First-principles data

We ran r²SCAN on CsRb2AuO2 (cesium rubidium gold oxide) (Pnnm, No. 58) and found that its cell volume V is 320.8 Å³ and its number of atoms in the cell is 12.
When Rh2Al2Si (rhodium aluminum silicide) (P-3m1, No. 164) is calculated with MACE-MPA-0 (machine-learned potential), the cell volume V is 75.61 Å³ and the number of atoms in the cell is 5.
When RuCoNi2 (R3m) is calculated with MACE-MPA-0 (machine-learned potential), the cell volume V (hexagonal axes, Z = 6) is 285.2 Å³.
We ran PBE on potassium hexabromostannate (P2_1/c, No. 14) and found that its cell volume V (Z = 2) is 654.6 Å³.
We ran r²SCAN on Sr4YN3 (strontium yttrium nitride) (R-3m, No. 166) and found that its cell volume V (hexagonal axes) is 598.6 Å³ and its number of formula units Z is 3.
We ran SevenNet-0 (machine-learned potential) on USn3 intermetallic (P4/mmm, No. 123) and found that its cell volume V (Z = 1) is 99.62 Å³.
We ran r2SCAN+rVV10 on Rb2KYBr6 (P21/c) and found that its cell volume V is 730.2 Å³, its number of formula units Z is 2 and its volume per atom is 36.51 Å³.
When As4BrI3W4 (Pm, No. 6) is calculated with r2SCAN+D3(BJ), the cell volume V is 272.4 Å³ and the number of formula units Z is 1.
We ran GFN1-xTB (tight binding) on Mo2S3Se (Cm, No. 8) (remark: doubtful: it relaxed to a cell whose proportions differ from the given one's by over 8%) and found that its cell volume V is 218.6 Å³ and its number of formula units Z is 2.
When CdI2-type cobalt dibromide is calculated with revTPSS (remark: it relaxed far from the starting structure), the cell volume V is 93.66 Å³ and the number of formula units Z is 1.
When CdSSe3Zn3 (R3m, No. 160) is calculated with r²SCAN, the cell volume V (hexagonal axes, 24 atoms) is 559.6 Å³ and the volume per atom is 23.32 Å³.
We ran r2SCAN+D4 on BrFNb2O4 (Cm, No. 8) and found that its cell volume V is 254.6 Å³, its number of formula units Z is 2 and its volume per atom is 15.91 Å³.